formula & symmetry & system & theory & remark & result \\
\hline
InSb0.378As0.622 & F-43m & randomly mixed alloy & r²SCAN+rVV10 & - & mixing energy 16.4 meV/atom; interaction parameter 0.139 eV per shared site; density 5.65 g/cm³; volume above Vegard's law -0.1 % \\
SnSb0.5Te0.5 & Fm-3m & randomly mixed alloy & r²SCAN+rVV10 & - & mixing energy 21.8 meV/atom; interaction parameter 0.174 eV per shared site; density 6.80 g/cm³; volume above Vegard's law -1.0 % \\
Sn0.367Zn0.633O & P6_3mc & randomly mixed alloy & r²SCAN & The cell didn't keep the structure that is given, since its atoms moved up to 1.8 Å from their sites, the atoms of one kind of site moved 0.42 Å together and it was strained by 6%, so its values are those of a distorted form & mixing energy -61.2 meV/atom; interaction parameter -0.527 eV per shared site; density 5.92 g/cm³; volume above Vegard's law -2.2 % \\
Cu0.25Mg0.75O & Fm-3m & randomly mixed alloy & r²SCAN & - & mixing energy 13.8 meV/atom; interaction parameter 0.147 eV per shared site; density 4.44 g/cm³ \\
Ni0.75Zn0.25O & Fm-3m & random alloy & r²SCAN+U & - & mixing energy 4.4 meV/atom; interaction parameter 0.047 eV per shared site; density 6.82 g/cm³; volume above Vegard's law 0.1 % \\
Pd0.267Hg0.733Se & F-43m & randomly mixed alloy & r²SCAN+rVV10 & The cell didn't keep the structure that is given, since its atoms moved up to 1.4 Å from their sites and it was strained by 11%, so its values are those of a distorted form & mixing energy 28.3 meV/atom; interaction parameter 0.289 eV per shared site; net spin moment 0.00 μB/atom; density 8.32 g/cm³; volume above Vegard's law -4.7 % \\
GdAl0.875V0.125O3 & Pnma & randomly mixed alloy & r²SCAN+U & - & mixing energy 6.0 meV/atom; interaction parameter 0.275 eV per shared site; net spin moment 1.35 μB/atom; density 7.42 g/cm³; volume above Vegard's law 0.2 % \\
LaRh0.5Cu1.5Si2 & I4/mmm & randomly mixed alloy & r²SCAN & - & mixing energy 21.6 meV/atom; interaction parameter 0.288 eV per shared site; density 6.60 g/cm³; volume above Vegard's law 0.2 % \\
ZnSi0.625Sn0.375As2 & I-42d & randomly mixed alloy & r²SCAN+rVV10 & - & mixing energy 11.5 meV/atom; interaction parameter 0.196 eV per shared site; density 5.10 g/cm³; volume above Vegard's law 0.0 % \\
La2Sn1.5Zr0.5O7 & Fd-3m & randomly mixed alloy & r²SCAN & - & mixing energy 1.4 meV/atom; interaction parameter 0.040 eV per shared site; density 6.56 g/cm³; volume above Vegard's law 0.0 % \\
LaPd0.25Sc0.75O3 & Pnma & randomly mixed alloy & r²SCAN & - & mixing energy 12.1 meV/atom; interaction parameter 0.322 eV per shared site; net spin moment 0.02 μB/atom; density 6.19 g/cm³; volume above Vegard's law 0.1 % \\
Nb0.375Hf0.625O2 & P2_1/c & randomly mixed alloy & r²SCAN & - & mixing energy 22.5 meV/atom; interaction parameter 0.288 eV per shared site; density 8.70 g/cm³; volume above Vegard's law 0.7 % \\